r2SCAN run on intermetallic La2Zn5Sn (space group Cmcm, #63) finished: unit cell volume (32 atoms) = 690.9 Å³
r2SCAN run on ordered K0.5Na0.5SrBr3 (space group R3, #146) finished: unit cell volume (hexagonal axes, 30 atoms) = 1095 Å³
r2SCAN+rVV10 run on Ge2Bi2STe4 (space group R3m) finished: unit cell volume (hexagonal axes, 27 atoms) = 806.7 Å³, volume per atom = 29.88 Å³
r2SCAN+D3(BJ) run on vanadium ditelluride (space group R3m, #160) finished: unit cell volume (hexagonal axes, 9 atoms) = 231.8 Å³
BLYP run on ordered SrHf0.5Zr0.5P2 (space group P2/m, #10) finished: unit cell volume (8 atoms) = 193.0 Å³
PBEsol run on intermetallic FeRh3Al2 (space group P4/mmm, #123) finished: unit cell volume = 78.36 Å³, number of atoms in the cell = 6
HSE06 run on Sc2Rh4Cu2B (space group I4/mmm) finished: unit cell volume = 244.9 Å³, number of formula units Z = 2
PET-OMat-S (machine-learned potential) run on D024 HfPd3 (space group P6_3/mmc, #194) finished: unit cell volume = 257.7 Å³, number of formula units Z = 4, volume per atom = 16.10 Å³